| formula | symmetry | theory | magnetization M [μ_B/atom] |
|---|---|---|---|
| TiNbS2 | Imm2 | DFT-PBEsol | 0.00 |
| Ca2Sc5As5S2 | #139 | DFT (r2SCAN) | 0.00 |